First-principles data

crystal; symmetry; theory; remark; result
amorphous B76H24 at 1.791 g/cm³; -; r2SCAN+rVV10; a learned potential made the glass; "Young's modulus 172 GPa; mean coordination 5.99; mean bond length 1.793 Å; formation energy 0.124 eV/atom; pressure -1.9 GPa"
amorphous Si₀.₃₇N₀.₂₃H₀.₂₂C₀.₁₈ (2.728 g/cm3); -; r2SCAN+rVV10; a learned potential made the glass; "Young's modulus 235 GPa; mean bond length 1.826 Å; formation energy -0.423 eV/atom; pressure 0.66 GPa"
barium palladium scandium sulfide (BaPdScS₃); Cmcm; DFT (r2SCAN); -; "Young's modulus 67.2 GPa; Poisson ratio 0.32; density 4.86 g/cm³; hydrostatic bulk modulus 63.4 GPa; bulk over shear modulus 2.50"
Zr10Ni4Pt6In6Sb3Te; P1; DFT (r2SCAN); -; Young's modulus 149 GPa
amorphous Si₀.₁₄B₀.₄₅C₀.₂₈N₀.₁₃ (1.925 g/cm3); -; r2SCAN+rVV10; a learned potential made the glass; "Young's modulus 165.127 GPa; mean bond length 1.682 Å; formation energy -0.027 eV/atom; pressure -4.178 GPa"
amorphous Si₀.₈₁H₀.₁₉ (2.269 g/cm3); -; r2SCAN+rVV10; a learned potential made the glass; "Young's modulus 102.097 GPa; mean coordination 3.998; mean bond length 2.331 Å; formation energy 0.235 eV/atom; pressure 3.477 GPa"